1. Pd4AgGa [Cmmm]: DFT (r2SCAN) cell volume V (Z = 2) 181.1 Å³
2. In2Nb2N [P6_3/mmc, No. 194]: DFT (r2SCAN) volume of the unit cell 175.0 Å³, number of formula units Z 2, volume per atom 17.50 Å³
3. TiSi3C4 [P3m1, No. 156]: mBEEF volume of the conventional unit cell (8 atoms) 87.29 Å³
4. SnSiO4 [P2_1, No. 4]: DFT-PBE (remark: doubtful) unit cell volume 198.4 Å³, number of formula units Z 2
5. C7H13NO2S2 [P2_1, No. 4]: r2SCAN+rVV10 conventional cell volume (Z = 2) 439.0 Å³, volume per atom 8.780 Å³
6. Ge6Si5C5 [Cm, No. 8]: DFT-PBEsol volume of the unit cell (Z = 2) 465.5 Å³, volume per atom 14.55 Å³
7. ZrNi5 [P6/mmm]: DFT (r2SCAN) unit cell volume 74.94 Å³, number of formula units Z 1
8. VRuIr6 [P4/mmm]: SCAN cell volume 107.1 Å³, number of formula units Z 1
9. Na2Te [Fm-3m]: revPBE+D3 conventional cell volume 364.4 Å³, number of formula units Z 4
10. Sn2GeSi5 [R3m, No. 160]: PET-OMat-S (machine-learned potential) cell volume V (hexagonal axes, 48 atoms) 1171 Å³
11. PdNi3Ca2As4 [P-4m2, No. 115]: DFT (r2SCAN) unit cell volume 168.3 Å³, number of atoms in the cell 10
12. Nb2TaB6 [R-3m, No. 166]: hybrid DFT (HSE06) unit cell volume (hexagonal axes, 27 atoms) 245.5 Å³
13. gallium arsenide: GFN1-xTB (tight binding) unit cell volume (Z = 4) 192.6 Å³, volume per atom 24.08 Å³
14. rock-salt LiCl [Fm-3m]: DFT (r2SCAN) volume of the conventional unit cell 134.0 Å³, number of atoms in the cell 8, volume per atom 16.75 Å³
15. fcc indium: PET-OMat-S (machine-learned potential) unit-cell volume 110.1 Å³, number of atoms in the cell 4
16. InCs3Cl6 [R-3, No. 148]: vdW-DF3-opt1 unit cell volume (hexagonal axes) 1042 Å³, number of formula units Z 3, volume per atom 34.72 Å³
17. Ni2PtCoMn2 [P4mm, No. 99]: DFT (r2SCAN) (remark: doubtful) unit cell volume (Z = 1) 75.60 Å³, volume per atom 12.60 Å³
18. Zn2LaGe2 [P4/nmm, No. 129]: DFT (r2SCAN) unit cell volume 198.9 Å³, number of atoms in the cell 10
19. WRh4 [I4/mmm]: hybrid DFT (HSE06) unit cell volume (10 atoms) 139.6 Å³
20. Suzuki-type CoLi6Cl8: DFT-PBE conventional cell volume (Z = 4) 1090 Å³
21. Ge3AsTe2 [R-3m, No. 166]: r2SCAN+rVV10 cell volume (hexagonal axes, 36 atoms) 940.3 Å³, volume per atom 26.12 Å³
22. PdSrBaSi3 [Fmmm, No. 69]: DFT (r2SCAN) volume of the conventional unit cell 1173 Å³, number of formula units Z 8
23. Be6Cd23PbSe30 [P1, No. 1]: HSEsol unit cell volume 1526 Å³, number of formula units Z 1
24. ZnBeF4 [I41/amd]: DFT (r2SCAN) conventional cell volume (24 atoms) 237.1 Å³